Simulation summary

HSE06 gives mullite-type Ga$_{2}$Fe$_{2}$Bi$_{2}$O$_{9}$ a magnitude of the largest Fe magnetic moment within atomic spheres of 4.02 Bohr magnetons and a magnitude of the largest O magnetic moment within atomic spheres of 0.22 Bohr magnetons. HSE06 gives Bi4Mn3ScO12 (C2) a magnitude of the largest Mn magnetic moment within atomic spheres of 3.36 Bohr magnetons. HSE06 predicts that Sr3Nb2VO9 (P-3m1) has a magnitude of the largest V magnetic moment within atomic spheres of 1.89 Bohr magnetons. HSE06 predicts that Gd2FeSbO7 (Imma) has a magnitude of the largest Gd magnetic moment within atomic spheres of 6.86 Bohr magnetons and a magnitude of the largest Fe magnetic moment within atomic spheres of 4.07 Bohr magnetons.